Task: estimate the r²SCAN result for Se at infinite dilution in C16 copper dialuminide (remark: it replaces Al).
Answer: heat of solution at saturation 2.43 eV, change of volume 5.5 Å³ per solute atom and strongest binding with a neighbouring vacancy 0.65 eV

Task: estimate the PBEsol0 result for Sc2Y2GaN5 (R-3m) (on the lattice of Sc2In2GaN5).
Answer: elastic constant C33 492.1 GPa, elastic constant C44 161.4 GPa, Poisson's ratio (Hill average) 0.267, longitudinal speed of sound in a polycrystal 8.832 km/s, transverse speed of sound in a polycrystal 4.981 km/s and elastic Debye temperature 739.2 K